crystal & space group & expt. & theory & remark & ΔE$_f$ [eV per atom] \\
\hline
Ca$_2$Pd$_3$Si & R$\bar{3}$m, no. 166 & - & r2SCAN+SOC & doubtful: it includes the strain energy of another functional's geometry & -0.83 \\
Sr2Ag2BiP & P3m1 & - & r2SCAN+rVV10 & - & -0.73 \\
SrMnHgGa$_2$ & P4/mmm, no. 123 & - & DFT (PBEsol) & - & -0.20 \\
La$_2$GeBr$_2$ & P$\bar{3}$m1, no. 164 & - & PET-OMAD-S+D3(BJ) (machine-learned potential) & doubtful: it relaxed to a cell whose proportions differ from the given one's by over 8% & -1.53 \\
Sc6SeTe8 & P3m1 & - & rev-vdW-DF2 & - & -1.25 \\
Cu4MgO5 & I4/m & - & DFT (r2SCAN) & - & -1.08 \\
RbGeTaSe$_5$ & P$\bar{1}$, no. 2 & - & r2SCAN+rVV10 & - & -0.83 \\
V$_2$O$_5$ (vanadium(V) oxide) & P2$_1$/c, no. 14 & V2O5 (Pmmn): formation enthalpy -373 kcal/mol (298 K) & HSE06+D3(BJ) & doubtful: it includes the strain energy of another functional's geometry & -2.22 \\